Computed values

In4CdAs4Se in R3m by PET-MAD-S 1.6 (machine-learned potential) → lowest optical phonon at the zone centre (negative if imaginary) 27.20 cm⁻¹, mean lattice thermal conductivity at 300 K 8.974 W/(m K), lattice thermal conductivity across the c axis at 300 K 9.654 W/(m K), mean lattice thermal conductivity at 300 K with a single isotope of each element 9.040 W/(m K)
Ba5Bi2OSe in P4/mmm by r2SCAN with spin–orbit coupling (remark: The undoped crystal's own electrons and holes change the coefficient by 10 μV/K or more up to 10¹⁸ per cm³ at 600 K and up to 10¹⁹ at 900 K, and the second set's often at heavier doping and lower temperature too. Those values hang on the gap, and on giving electrons and holes the same relaxation time. r2SCAN usually makes a gap too narrow. HSE06 gives these bands a gap of 0.44 eV) → undoped Seebeck coefficient (300 K) 120 μV/K, undoped Seebeck coefficient (600 K) 81 μV/K, undoped Seebeck coefficient (900 K) 60 μV/K
Ti3Se4 (titanium selenide) in P63/m, Re(Ti) center, on 1 of 12 sublattice sites by PET-MAD-S 1.6 (machine-learned potential) → substitution energy 3.33 eV
GaInCdSe2Te2 in C2 by AM05 → hole mass (harmonic mean over directions) 0.242 m_e
Fe-Cu-Zn compound FeCu2Zn8 in C2/m by r²SCAN → mean Bader basin volume (Fe) 13.0 Å³, mean Bader basin volume (Cu) 13.0 Å³, mean Bader basin volume (Zn) 13.1 Å³
YAcBi2O6 (yttrium actinium bismuth oxide) in R3 by r²SCAN → electron density of states mass 2.4 m_e, effective density of conduction states at 300 K 9.3e+19 per cm³, distance to the next conduction band 0.40 eV, hole mass 2.9 m_e, hole density of states mass 9.7 m_e, effective density of valence states at 300 K 7.5e+20 per cm³
Ba3In4O9 in R32, electrons by r2SCAN with spin–orbit coupling → Seebeck coefficient at 600 K (doping 1e+18 per cm³) -420 μV/K, Seebeck coefficient at 600 K (doping 1e+19 per cm³) -228 μV/K, Seebeck coefficient at 600 K (doping 1e+20 per cm³) -79 μV/K
amorphous Ge8Si29Se63 (at.%) by r2SCAN with HSE06's shift (remark: a learned potential made the glass; this method failed a lab check: Tauc gap, between like materials) → calculated Tauc gap 2.258 eV
AgAsF7 in Pnma by r²SCAN → electron mass (along a) 0.81 m_e, electron mass (along b) 4.2 m_e, electron mass (along c) 13 m_e
gallium monoarsenide (GaAs), (O(As)–Se(As)) defect complex by HSE06 → metastable transition level above valence band (+2/+1) 0.79 eV, metastable transition level below conduction band (+2/+1) 0.55 eV
β-NaFeO2-type lithium indium disulfide by HSE06 → calculated least direct gap 3.34 eV; vs expt.: band gap 3.57 eV (orthorhombic, direct)
KSrCrCl6 (potassium strontium chromium chloride) in P-31c by r2SCAN+U+rVV10 → energy of formation -2.05 eV/atom
Au2Cs4SbP in Amm2 by r²SCAN → static permittivity 12.9
vanadyl selenite (VO(SeO3)) in P21/c by r2SCAN+U → site moments (V) 0.72 μB
MoVLiO4Cl in P21/m by r2SCAN+U → energy above hull 125 meV/atom, density 3.46 g/cm³
Sr-Cu-Ag-Zn compound Sr4Cu3AgZn2 in Cm by PBEsol → volume 24.2 Å³/atom